DFT results

When LaAg4Zn (Cmmm, #65) is calculated with DFT (LDA), the unit cell volume is 230.1 Å³ and the number of formula units Z is 2. We ran SCAN on LaYGaGe (Amm2, #38) and found that its unit cell volume (Z = 2) is 201.5 Å³. We ran r2SCAN+rVV10 on AgTiNbO5 (Cm) and found that its unit cell volume (Z = 6) is 600.5 Å³. We ran Stillinger-Weber (force field) on Cd4SSe2Te (P3m1, #156) and found that its unit cell volume is 227.1 Å³ and its number of formula units Z is 1.